When F2 Hf1 La2 O8 Si2 (P-1) is calculated with PBE0, the computed band-gap energy is 7.6 eV.
When Sc1 W5 (C2/m) is calculated with hybrid DFT (HSE06), the computed band-gap energy is 0.0 eV.
We ran TPSSh on As2 Ba1 Na4 (R-3m) and found that its computed band-gap energy is 1.1 eV.
We ran LC-ωPBE on Cd3BeS2Te2 (Pm) (-1.5% biaxial strain in the (001) plane) and found that its computed band-gap energy is 6.1 eV.
We ran DFT (r2SCAN) on Ca1 Ru1 Se5 Si1 (Pc) and found that its computed band-gap energy is 0.6 eV.
We ran hybrid DFT (HSE06) on I1 P1 Pb1 Zr1 (R3m) and found that its computed band-gap energy is 0.0 eV.
We ran hybrid DFT (HSE06) on Cs1 O4 P1 Sr1 (P21/m) and found that its computed band-gap energy is 6.5 eV.
When Co2 Fe5 (I4/mmm) is calculated with DFT (r2SCAN), the computed band-gap energy is 0.0 eV.
We ran DFT (LDA) on Ba1 In6 Mg2 Sr1 (C222) and found that its computed band-gap energy is 0.0 eV.
When HP3-SiS2 is calculated with GW (G₀W₀@r2SCAN), the computed band-gap energy is 4.8 eV.
We ran DFT (r2SCAN) on Al2 P1 Sb1 (P-4m2) and found that its computed band-gap energy is 1.0 eV.
We ran hybrid DFT (HSE06) on Br4 Cs2 F2 Hf1 (I4/mmm) and found that its computed band-gap energy is 4.5 eV.